When Nb2Si3C3Sn2 (space group R3m) is calculated with PET-OMat-S (machine-learned potential), the unit-cell volume (hexagonal axes) is 472.6 Å³ and the number of atoms in the cell is 30.
When Zn3TeO6 (space group R3) is calculated with r2SCAN, the unit-cell volume (hexagonal axes) is 321.9 Å³ and the number of atoms in the cell is 30.
When AlCu2Pt2 (space group R-3m) is calculated with PBEsol, the unit-cell volume (hexagonal axes) is 204.2 Å³, the number of atoms in the cell is 15 and the volume per atom is 13.61 Å³.
We ran PET-OMAD-S (machine-learned potential) on GaAlAs2 (space group P2/m) and found that its unit-cell volume is 187.5 Å³ and its number of atoms in the cell is 8.
When CaCl2 (calcium chloride) (space group Fm-3m) is calculated with PBEsol, the unit-cell volume (Z = 4) is 291.5 Å³.
We ran PET-OMat-S (machine-learned potential) on RbC8 (rubidium graphite) (space group P6/mmm) and found that its unit-cell volume (9 atoms) is 125.4 Å³.
We ran PET-OMAD-S (machine-learned potential) on Ti2W2Si3Ge (space group Pmm2) and found that its unit-cell volume (8 atoms) is 116.6 Å³.
We ran LDA on Ga5Sc3N8 (space group I-4m2) and found that its unit-cell volume (32 atoms) is 387.6 Å³ and its volume per atom is 12.11 Å³.